First-principles data

| compound | space group | method | magnetic moment [μB/formula unit] |
|---|---|---|---|
| MgAlH₅ | P2₁/c | r²SCAN | 0.00 |